Task: estimate the r2SCAN result for YTa2N4 (space group Pnma, orthorhombic).
Answer: smallest cell that fits diamond(001) within 2% 171 Å² and strain at the best simple match to diamond(001) 18.7 %